Computed values

Within r2SCAN with HSE06 band edges, a Se vacancy (V_Se) in Cu2GaAlSe2S2 [C2] (in the growth environment that most promotes this defect) is found to have a formation energy in the +2 charge state with the Fermi level at the valence band maximum of 1.32 eV, a formation energy in the +1 charge state with the Fermi level at the valence band maximum of 2.48 eV, a formation energy in the 0 charge state with the Fermi level at the valence band maximum of 2.12 eV, a formation energy in the -1 charge state with the Fermi level at the valence band maximum of 3.61 eV and a formation energy in the -2 charge state with the Fermi level at the valence band maximum of 5.59 eV.
Within DFT (r2SCAN), Nb4MoSb4 [I4/m] is found to have a shear modulus μ of 58.3 GPa, a Young's modulus of elasticity of 145 GPa, a Poisson's ratio (μ) of 0.24, a crystal density of 8.29 g cm⁻³, a K of 90.5 GPa and a universal anisotropy index A^U of 0.74.
MnFeAl2 [I4/mmm] was studied in DFT (r2SCAN), where its r2SCAN saturation magnetization μ_0M_s equals 0.00 T.
AgGaP2S6 [C2] was studied in r2SCAN+rVV10 shifted to the HSE06 gap, where its refractive index n (λ → ∞) equals 2.59, its high-frequency dielectric constant equals 6.69, its real part of the complex refractive index at 589 nm equals 2.78, its long-wavelength birefringence equals 0.365, its double refraction for 589 nm light equals 0.487 and its direct-transition absorption onset at α = 1 × 10⁴ cm⁻¹ equals 2.42 eV.